formula	symmetry	theory	remark	result
monoclinic TlAlF4	No. 15	PBE0	-	volume of the unit cell (Z = 4) 340.1 Å³; volume per atom 14.17 Å³
YInSc4N6	Cmmm	LDA	-	unit cell volume (Z = 2) 281.5 Å³; volume per atom 11.73 Å³
trigonal ordered Cd0.5Zn0.5Te	No. 156	PET-OMat-S (machine-learned potential)	-	conventional cell volume (4 atoms) 131.5 Å³
tetragonal ordered ZnSn0.5Si0.5As2	No. 82	r2SCANh	-	volume of the conventional unit cell 371.5 Å³; number of atoms in the cell 16
Sc2CoSiGe	C2/m	PBEsol	-	unit cell volume (Z = 4) 320.0 Å³; volume per atom 16.00 Å³
monoclinic Zr4S5Se3	No. 6	GFN1-xTB (tight binding)	doubtful: it relaxed to a cell whose proportions differ from the given one's by over 8%	unit-cell volume 274.0 Å³; number of formula units Z 1; volume per atom 22.83 Å³
cubic Fe4RhPd	No. 216	r2SCAN	-	unit cell volume 308.6 Å³; number of formula units Z 4
La4CoSn	F-43m	r2SCAN	-	conventional cell volume 2841 Å³; number of formula units Z 16; volume per atom 29.59 Å³
rhombohedral K4ZnAs2	No. 166	rev-vdW-DF2	-	unit cell volume (hexagonal axes, 21 atoms) 765.3 Å³; volume per atom 36.44 Å³
tetragonal MnFeCoPt	No. 119	TM	not the ground state	unit cell volume (Z = 2) 95.12 Å³
AgTlS	Pnma	SevenNet-l3i5 (machine-learned potential)	doubtful: it relaxed to a cell whose proportions differ from the given one's by over 8%	unit-cell volume (Z = 4) 305.2 Å³
orthorhombic C2SiN4	No. 74	PBEsol	-	unit-cell volume 195.1 Å³; number of atoms in the cell 28; volume per atom 6.970 Å³
monoclinic MgCd2SSe2	No. 8	r2SCAN	-	volume of the conventional unit cell 320.8 Å³; number of atoms in the cell 12; volume per atom 26.73 Å³
cubic MgPo	No. 216	r2SCAN+rVV10	-	volume of the unit cell 290.9 Å³; number of atoms in the cell 8
rhombohedral HfZrCN	No. 160	MACE-MPA-0 (machine-learned potential)	-	cell volume V (hexagonal axes, Z = 3) 147.2 Å³
monoclinic FeCo2PtB4	No. 6	PBEsol	-	unit cell volume 66.50 Å³; number of atoms in the cell 8